r2SCAN run on Y2MnFeCo2Si4 (P-4m2) finished: conventional cell volume = 149.3 Å³, number of formula units Z = 1, volume per atom = 14.93 Å³
PBE+D3(BJ) run on CaCl2-type calcium dibromide finished: conventional cell volume = 191.6 Å³, number of formula units Z = 2
r2SCAN run on Sr-Ni-Zn compound SrNi3Zn9 (C2/m) finished: conventional cell volume (26 atoms) = 380.6 Å³
LAK run on MgSc3C (magnesium scandium carbide) (Pm-3m) finished: conventional cell volume = 99.77 Å³, number of atoms in the cell = 5
optB86b-vdW run on AgBrF (P4/mmm) finished: conventional cell volume (Z = 1) = 62.70 Å³
PET-OMAD-S (machine-learned potential) run on rhombohedral barium metatitanate finished: conventional cell volume (hexagonal axes, Z = 3) = 191.7 Å³
HISS run on ScAlSi2 (P-3m1) finished: conventional cell volume = 141.0 Å³, number of atoms in the cell = 8, volume per atom = 17.63 Å³
GFN1-xTB (tight binding) run on Al2PAs (R3m) finished: conventional cell volume (hexagonal axes) = 257.3 Å³, number of atoms in the cell = 12